Calculated properties

r²SCAN+D3(BJ) gives an Y-on-Sr substitution (Y_Sr) in monoclinic Rh2SrAs2 (P2_1/c) (1 out of 8) (remark: doubtful: it includes the strain energy of another functional's geometry) a substitutional energy of 0.3 eV. MACE-MPA-0 (machine-learned potential) gives Se substituting for O (site 1 of 3) in ZnSiO3 (Ibam) (1 in 24) a substitutional energy of 3.6 eV. r²SCAN+rVV10 gives a Pt-on-Ni substitution (Pt_Ni) in tetragonal Sn2Ni4Ca (I4/mcm) (1 out of 16) (remark: doubtful: it includes the strain energy of another functional's geometry) a substitutional energy of -0.6 eV. PBEsol gives a Zn-on-Fe substitution (Zn_Fe) in tetragonal NiFeCaSi2 (I-4m2) (1 out of 5) a substitutional energy of 0.7 eV. r2SCAN gives B substituting for C in Ti4AuZnC2 (P-6m2) (1 in 8) a substitutional energy of 1.5 eV. PBEsol gives a Se-on-O substitution (Se_O) (site 2 of 5) in triclinic K2N2O5 (P1) (1 out of 20) a substitutional energy of 2.5 eV. r²SCAN+rVV10 gives Au substituting for Si (site 2 of 2) in two-layer pseudowollastonite (CaSiO3) (C2/c) (1 in 6) (remark: doubtful: it includes the strain energy of another functional's geometry) a substitutional energy of 11.9 eV. PET-MAD-S 1.6 (machine-learned potential) predicts that an In-on-Ti substitution (In_Ti) (site 1 of 2) in Ni3Ti-type Pt3Ti (1 out of 8) has a substitutional energy of 2.1 eV. PET-OMat-S (machine-learned potential) gives a Ni-on-Fe substitution (Ni_Fe) in tetragonal InPd6Fe (P4/mmm) (1 out of 4) a substitutional energy of 0.6 eV. SCAN+rVV10 predicts that a Si-on-N substitution (Si_N) (site 2 of 5) in monoclinic Ga2In3N5 (Cm) (1 out of 15) (remark: doubtful: it includes the strain energy of another functional's geometry) has a substitutional energy of 3.9 eV. LDA gives a Cd-on-Cu substitution (Cd_Cu) in cubic copper(III) fluoride (Im-3) (1 out of 8) (remark: doubtful: it includes the strain energy of another functional's geometry) a substitutional energy of -0.9 eV. MS1 predicts that a Se-on-As substitution (Se_As) (site 1 of 2) in rhombohedral HfMgAs2 (R3m) (1 out of 32) (remark: doubtful: it includes the strain energy of another functional's geometry) has a substitutional energy of -0.7 eV. LDA gives a vanadium-on-Sn substitution in stannite SnHgCu2Te4 (1 out of 4) (remark: doubtful: it includes the strain energy of another functional's geometry) a substitutional energy of 1.0 eV. PBEsol+D3 gives a Br-on-S substitution (Br_S) (site 4 of 5) in triclinic Ga8Te3S5 (P1) (1 out of 10) (remark: doubtful: it includes the strain energy of another functional's geometry) a substitutional energy of 0.9 eV. optB88-vdW predicts that a Ga-on-Ta substitution (Ga_Ta) in monoclinic tantalum tetratelluride (C2/c) (1 out of 6) (remark: doubtful: it includes the strain energy of another functional's geometry) has a substitutional energy of 1.8 eV. r2SCAN gives a Bi-on-Sn substitution (Bi_Sn) in tetragonal strontium orthostannate (P4_2/ncm) (1 out of 4) a substitutional energy of 3.4 eV.